Task: estimate the HSE06+SOC result for free holes in SrCaAgBi (F-43m, no. 216).
Answer: (S²σ/τ)_max at T = 300 K 27 ×10¹⁰ W/(m K² s), (S²σ/τ)_max at T = 600 K 73 ×10¹⁰ W/(m K² s) and (S²σ/τ)_max at T = 900 K 100 ×10¹⁰ W/(m K² s)

Task: estimate the r²SCAN+SOC result for electrons in Al2MoO6 (P42/mnm) (remark: The undoped crystal's own electrons and holes change the coefficient by 10 μV/K or more up to 10¹⁸ per cm³ at 900 K, and the second set's often at heavier doping and lower temperature too. Those values hang on the gap, and on giving electrons and holes the same relaxation time. r2SCAN usually makes a gap too narrow. HSE06 gives these bands a gap of 2.21 eV).
Answer: (S²σ/τ)_max at T = 300 K 5.2 ×10¹⁰ W/(m K² s), (S²σ/τ)_max at T = 600 K 14 ×10¹⁰ W/(m K² s) and (S²σ/τ)_max at T = 900 K 23 ×10¹⁰ W/(m K² s)

Task: estimate the HSE06+SOC result for conduction-band electrons in Rb2Sr(SeO4)2 (R-3m, no. 166).
Answer: (S²σ/τ)_max at T = 300 K 2.9 ×10¹⁰ W/(m K² s), (S²σ/τ)_max at T = 600 K 7.8 ×10¹⁰ W/(m K² s) and (S²σ/τ)_max at T = 900 K 14 ×10¹⁰ W/(m K² s)

Task: estimate the HSE06+SOC result for conduction-band electrons in half-Heusler HfRhSb.
Answer: (S²σ/τ)_max at T = 300 K 21 ×10¹⁰ W/(m K² s), (S²σ/τ)_max at T = 600 K 59 ×10¹⁰ W/(m K² s) and (S²σ/τ)_max at T = 900 K 99 ×10¹⁰ W/(m K² s)

Task: estimate the r²SCAN+SOC result for free holes in AgGaOS (P2_1/c, no. 14) (remark: The undoped crystal's own electrons and holes change the coefficient by 10 μV/K or more up to 10¹⁸ per cm³ at 900 K, and the second set's often at heavier doping and lower temperature too. Those values hang on the gap, and on giving electrons and holes the same relaxation time. r2SCAN usually makes a gap too narrow. HSE06 gives these bands a gap of 1.91 eV).
Answer: (S²σ/τ)_max at T = 300 K 30 ×10¹⁰ W/(m K² s), (S²σ/τ)_max at T = 600 K 49 ×10¹⁰ W/(m K² s) and (S²σ/τ)_max at T = 900 K 59 ×10¹⁰ W/(m K² s)

Q: What does r²SCAN+SOC give for free holes in GeSb2Se4 (R-3m, no. 166) (remark: The undoped crystal's own electrons and holes change the coefficient by 10 μV/K or more up to 10¹⁹ per cm³ at 600 K and up to 10¹⁹ at 900 K, and the second set's often at heavier doping and lower temperature too. Those values hang on the gap, and on giving electrons and holes the same relaxation time. r2SCAN usually makes a gap too narrow. HSE06 gives these bands a gap of 0.30 eV)?
A: The peak thermoelectric power factor per relaxation time at 300 K for a thermopower magnitude of 100 μV/K or more is 17 ×10¹⁰ W/(m K² s).

Q: What does r²SCAN+SOC give for electrons in CaGe2O5 (Pbam)?
A: The (S²σ/τ)_max at T = 600 K is 6.6 ×10¹⁰ W/(m K² s) and the (S²σ/τ)_max at T = 900 K is 12 ×10¹⁰ W/(m K² s).

Task: estimate the r²SCAN+SOC result for holes in RbBrO3 (R3m).
Answer: (S²σ/τ)_max at T = 300 K 7.2 ×10¹⁰ W/(m K² s), (S²σ/τ)_max at T = 600 K 20 ×10¹⁰ W/(m K² s) and (S²σ/τ)_max at T = 900 K 28 ×10¹⁰ W/(m K² s)

Q: What does r²SCAN+SOC give for free holes in Nowotny–Juza LiMgAs?
A: The (S²σ/τ)_max at T = 300 K is 11 ×10¹⁰ W/(m K² s), the (S²σ/τ)_max at T = 600 K is 40 ×10¹⁰ W/(m K² s) and the (S²σ/τ)_max at T = 900 K is 77 ×10¹⁰ W/(m K² s).

Task: estimate the r²SCAN+SOC result for electrons in half-Heusler ScNiBi (F-43m) (remark: The undoped crystal's own electrons and holes change the coefficient by 10 μV/K or more up to 10¹⁹ per cm³ at 300 K, up to 10²⁰ at 600 K and up to 10²⁰ at 900 K, and the second set's often at heavier doping and lower temperature too. Those values, of which some even have their sign reversed, hang on the gap, and on giving electrons and holes the same relaxation time. HSE06 gives these bands a gap of 0.18 eV).
Answer: (S²σ/τ)_max at T = 300 K 21 ×10¹⁰ W/(m K² s), (S²σ/τ)_max at T = 600 K 53 ×10¹⁰ W/(m K² s) and (S²σ/τ)_max at T = 900 K 88 ×10¹⁰ W/(m K² s)

Task: estimate the HSE06+SOC result for conduction-band electrons in wurtzite-stannite Cu2ZnSnS4.
Answer: peak thermoelectric power factor per relaxation time at 600 K for a thermopower magnitude of 100 μV/K or more 4.6 ×10¹⁰ W/(m K² s) and peak thermoelectric power factor per relaxation time at 900 K for a thermopower magnitude of 100 μV/K or more 9.3 ×10¹⁰ W/(m K² s)

Task: estimate the r²SCAN+SOC result for free holes in ZnInGaTe2Se2 (C2, no. 5).
Answer: (S²σ/τ)_max at T = 300 K 8.6 ×10¹⁰ W/(m K² s), (S²σ/τ)_max at T = 600 K 26 ×10¹⁰ W/(m K² s) and (S²σ/τ)_max at T = 900 K 40 ×10¹⁰ W/(m K² s)

Q: What does r²SCAN+SOC give for conduction-band electrons in CaZnGe (P6_3/mmc, no. 194) (remark: The undoped crystal's own electrons and holes change the coefficient by 10 μV/K or more up to 10²¹ per cm³ at 300 K, up to 10²¹ at 600 K and up to 10²¹ at 900 K, and the second set's often at heavier doping and lower temperature too. Those values hang on the overlap, and on giving electrons and holes the same relaxation time. r2SCAN can close a real gap. HSE06 gives these bands no gap)?
A: The (S²σ/τ)_max at T = 300 K is 22 ×10¹⁰ W/(m K² s), the (S²σ/τ)_max at T = 600 K is 58 ×10¹⁰ W/(m K² s) and the (S²σ/τ)_max at T = 900 K is 74 ×10¹⁰ W/(m K² s).

Q: What does HSE06+SOC give for free holes in cubic CdF2?
A: The (S²σ/τ)_max at T = 300 K is 42 ×10¹⁰ W/(m K² s), the (S²σ/τ)_max at T = 600 K is 61 ×10¹⁰ W/(m K² s) and the (S²σ/τ)_max at T = 900 K is 66 ×10¹⁰ W/(m K² s).

Q: What does HSE06+SOC give for conduction-band electrons in AgO (P2_1/c, no. 14)?
A: The (S²σ/τ)_max at T = 300 K is 18 ×10¹⁰ W/(m K² s), the (S²σ/τ)_max at T = 600 K is 41 ×10¹⁰ W/(m K² s) and the (S²σ/τ)_max at T = 900 K is 65 ×10¹⁰ W/(m K² s).

Task: estimate the HSE06+SOC result for free holes in MgCdZn2Se4 (I-42m, no. 121).
Answer: peak thermoelectric power factor per relaxation time at 600 K for a thermopower magnitude of 100 μV/K or more 25 ×10¹⁰ W/(m K² s)

Q: What does HSE06+SOC give for conduction-band electrons in Ba3SnO5 (I4/mcm, no. 140)?
A: The (S²σ/τ)_max at T = 300 K is 2.7 ×10¹⁰ W/(m K² s), the (S²σ/τ)_max at T = 600 K is 7.4 ×10¹⁰ W/(m K² s) and the (S²σ/τ)_max at T = 900 K is 13 ×10¹⁰ W/(m K² s).

Q: What does HSE06+SOC give for electrons in ZnBeTe2 (Pmn21)?
A: The (S²σ/τ)_max at T = 300 K is 12 ×10¹⁰ W/(m K² s), the (S²σ/τ)_max at T = 600 K is 46 ×10¹⁰ W/(m K² s) and the (S²σ/τ)_max at T = 900 K is 92 ×10¹⁰ W/(m K² s).

Task: estimate the HSE06+SOC result for free holes in Li2O2 (C2/m, no. 12).
Answer: (S²σ/τ)_max at T = 300 K 18 ×10¹⁰ W/(m K² s), (S²σ/τ)_max at T = 600 K 52 ×10¹⁰ W/(m K² s) and (S²σ/τ)_max at T = 900 K 73 ×10¹⁰ W/(m K² s)

Q: What does hybrid DFT (HSE06) give for conduction-band electrons in rock salt TbSb?
A: The (S²σ/τ)_max at T = 300 K is 0.98 ×10¹⁰ W/(m K² s), the (S²σ/τ)_max at T = 600 K is 3.8 ×10¹⁰ W/(m K² s) and the (S²σ/τ)_max at T = 900 K is 8.5 ×10¹⁰ W/(m K² s).

Task: estimate the HSE06+SOC result for conduction-band electrons in half-Heusler ZrRhSb.
Answer: (S²σ/τ)_max at T = 300 K 19 ×10¹⁰ W/(m K² s), (S²σ/τ)_max at T = 600 K 54 ×10¹⁰ W/(m K² s) and (S²σ/τ)_max at T = 900 K 92 ×10¹⁰ W/(m K² s)

Q: What does hybrid DFT (HSE06) give for electrons in CsK2Ho(PO4)2 (P-3m1)?
A: The (S²σ/τ)_max at T = 300 K is 2.9 ×10¹⁰ W/(m K² s), the (S²σ/τ)_max at T = 600 K is 9.9 ×10¹⁰ W/(m K² s) and the (S²σ/τ)_max at T = 900 K is 19 ×10¹⁰ W/(m K² s).

Task: estimate the HSE06+SOC result for free holes in CdTe (P6_422, no. 181).
Answer: (S²σ/τ)_max at T = 300 K 9.0 ×10¹⁰ W/(m K² s), (S²σ/τ)_max at T = 600 K 18 ×10¹⁰ W/(m K² s) and (S²σ/τ)_max at T = 900 K 27 ×10¹⁰ W/(m K² s)

Task: estimate the r²SCAN+SOC result for free holes in wurtzite-stannite Cu2ZnSiSe4 (remark: The undoped crystal's own electrons and holes change the coefficient by 10 μV/K or more up to 10¹⁸ per cm³ at 900 K, and the second set's often at heavier doping and lower temperature too. Those values hang on the gap, and on giving electrons and holes the same relaxation time. r2SCAN usually makes a gap too narrow. HSE06 gives these bands a gap of 1.64 eV).
Answer: (S²σ/τ)_max at T = 300 K 6.0 ×10¹⁰ W/(m K² s), (S²σ/τ)_max at T = 600 K 22 ×10¹⁰ W/(m K² s) and (S²σ/τ)_max at T = 900 K 38 ×10¹⁰ W/(m K² s)

Task: estimate the HSE06+SOC result for holes in defect chalcopyrite HgGa2Se4 (I-4).
Answer: peak thermoelectric power factor per relaxation time at 300 K for a thermopower magnitude of 100 μV/K or more 7.2 ×10¹⁰ W/(m K² s)

Q: What does r²SCAN+SOC give for free holes in LuWO4Cl (P-1, no. 2)?
A: The (S²σ/τ)_max at T = 300 K is 21 ×10¹⁰ W/(m K² s), the (S²σ/τ)_max at T = 600 K is 27 ×10¹⁰ W/(m K² s) and the (S²σ/τ)_max at T = 900 K is 30 ×10¹⁰ W/(m K² s).

Q: What does r²SCAN+SOC give for free holes in LiB13C2 (Imma, no. 74)?
A: The peak thermoelectric power factor per relaxation time at 300 K for a thermopower magnitude of 100 μV/K or more is 6.0 ×10¹⁰ W/(m K² s).

Task: estimate the HSE06+SOC result for holes in YSbSe3 (P21/m).
Answer: (S²σ/τ)_max at T = 300 K 4.3 ×10¹⁰ W/(m K² s), (S²σ/τ)_max at T = 600 K 10 ×10¹⁰ W/(m K² s) and (S²σ/τ)_max at T = 900 K 17 ×10¹⁰ W/(m K² s)

Q: What does r²SCAN+SOC give for holes in AgMnO4 (P21/c) (remark: The undoped crystal's own electrons and holes change the coefficient by 10 μV/K or more up to 10¹⁸ per cm³ at 600 K and up to 10²⁰ at 900 K, and the second set's often at heavier doping and lower temperature too. Those values hang on the gap, and on giving electrons and holes the same relaxation time. r2SCAN usually makes a gap too narrow. HSE06 gives these bands a gap of 1.41 eV)?
A: The (S²σ/τ)_max at T = 300 K is 11 ×10¹⁰ W/(m K² s), the (S²σ/τ)_max at T = 600 K is 18 ×10¹⁰ W/(m K² s) and the (S²σ/τ)_max at T = 900 K is 21 ×10¹⁰ W/(m K² s).

Task: estimate the r²SCAN+SOC result for conduction-band electrons in NaBS2 (R-3c, no. 167).
Answer: (S²σ/τ)_max at T = 300 K 19 ×10¹⁰ W/(m K² s), (S²σ/τ)_max at T = 600 K 23 ×10¹⁰ W/(m K² s) and (S²σ/τ)_max at T = 900 K 25 ×10¹⁰ W/(m K² s)

Q: What does HSE06+SOC give for conduction-band electrons in antifluorite Mg2C?
A: The (S²σ/τ)_max at T = 300 K is 6.8 ×10¹⁰ W/(m K² s), the (S²σ/τ)_max at T = 600 K is 19 ×10¹⁰ W/(m K² s) and the (S²σ/τ)_max at T = 900 K is 34 ×10¹⁰ W/(m K² s).

Task: estimate the HSE06+SOC result for free holes in NaY(BH4)4 (Cmcm, no. 63).
Answer: (S²σ/τ)_max at T = 300 K 13 ×10¹⁰ W/(m K² s), (S²σ/τ)_max at T = 600 K 14 ×10¹⁰ W/(m K² s) and (S²σ/τ)_max at T = 900 K 13 ×10¹⁰ W/(m K² s)